crystal & space group & system & functional & remark & result \\
\hline
Sr2Sc2(B2O5)(BO3)2 & P-1 & interstitial H & r2SCAN with HSE06 band edges & - & transition level (+/-) above E$_{v}$ 3.71 eV; transition level (+/-) below E$_{c}$ 2.76 eV \\
CuHg2AlTe4 & Pmn21 & Li on Hg's site & hybrid DFT (HSE06) & - & acceptor ionization energy (0/-) 0.03 eV; acceptor level (0/-) below E$_{c}$ 0.98 eV \\
BiCa$_{2}$GaO$_{6}$ & P2$_{1}$/c, No. 14 & tungsten substituting for bismuth (W$_\text{Bi}$) & hybrid DFT (HSE06) & further charges may be stable & donor level (+/0) above E$_{v}$ 2.72 eV; donor ionization energy (+/0) 0.02 eV \\
Cu$_{2}$Ga$_{2}$SSe$_{3}$ & C2, No. 5 & sulfur monovacancy (V$_\text{S}$) & hybrid DFT (HSE06) & - & double acceptor level (-/2-) above E$_{v}$ 1.41 eV; double acceptor level (-/2-) below E$_{c}$ 0.13 eV \\
wadeite (K$_{2}$O$_{9}$Si$_{3}$Zr) & - & potassium monovacancy (V$_\text{K}$) & DD-RSH-CAM & further charges may be stable & acceptor ionization energy (0/-) 2.50 eV; acceptor level (0/-) below E$_{c}$ 6.62 eV \\
Se$_{8}$Sn$_{2}$Zr$_{3}$ & C2/m, No. 12 & niobium substituting for zirconium (Nb$_\text{Zr}$), Wyck. 4h, x/a = 0, y/b = 0.26, z/c = 0.5 & r2SCAN+rVV10 with HSE06 band edges & - & donor level (+/0) above E$_{v}$ 0.47 eV; donor ionization energy (+/0) 0.43 eV; acceptor ionization energy (0/-) 0.71 eV; acceptor level (0/-) below E$_{c}$ 0.19 eV \\
Y2ZnSe4 & Fd-3m & Se on Zn's site & r2SCAN+rVV10 with HSE06 band edges & further charges may be stable & double donor level (2+/+) above E$_{v}$ 0.12 eV; double donor level (2+/+) below E$_{c}$ 0.94 eV; donor level (+/0) above E$_{v}$ 0.28 eV; donor ionization energy (+/0) 0.77 eV \\
Zr$_{0.3333}$O$_{0.6667}$ glass & - & platinum substituting for zirconium (Pt$_\text{Zr}$), mean across sites & hybrid DFT (HSE06) & this method failed its lab check; a learned potential made the glass & donor level (+/0) above E$_{v}$ 0.94 eV; donor ionization energy (+/0) 4.26 eV; acceptor ionization energy (0/-) 2.66 eV; acceptor level (0/-) below E$_{c}$ 2.55 eV; double acceptor level (-/2-) above E$_{v}$ 2.49 eV; double acceptor level (-/2-) below E$_{c}$ 2.72 eV \\
amorphous Ga2O3 & - & Te on Ga's site, mean over sites & hybrid DFT (HSE06) & this method failed its lab check; a learned potential made the glass & triple donor level (3+/2+) above E$_{v}$ 2.11 eV; triple donor level (3+/2+) below E$_{c}$ 1.64 eV; double donor level (2+/+) above E$_{v}$ 1.19 eV; double donor level (2+/+) below E$_{c}$ 2.56 eV; transition level (3+/+) above E$_{v}$ 1.65 eV; transition level (3+/+) below E$_{c}$ 2.10 eV \\
alpha-magnesium pyrovanadate & - & vanadium self-interstitial & r2SCAN with HSE06 band edges & - & transition level (4+/3+) above E$_{v}$ 1.19 eV; transition level (4+/3+) below E$_{c}$ 3.59 eV; double donor level (2+/+) above E$_{v}$ 2.76 eV; double donor level (2+/+) below E$_{c}$ 2.02 eV \\
burpalite (CaF$_{2}$Na$_{2}$O$_{7}$Si$_{2}$Zr) & - & oxygen monovacancy (V$_\text{O}$), atomic position 4e: 0.13, 0.52, 0.23 & hybrid DFT (HSE06) & further charges may be stable & transition level (2+/0) above E$_{v}$ 3.75 eV; transition level (2+/0) below E$_{c}$ 2.98 eV \\
Hf2N2S & Immm & Si on N's site & hybrid DFT (HSE06) & further charges may be stable & triple donor level (3+/2+) above E$_{v}$ 1.55 eV; triple donor level (3+/2+) below E$_{c}$ 1.66 eV; transition level (2+/-) above E$_{v}$ 1.84 eV; transition level (2+/-) below E$_{c}$ 1.36 eV \\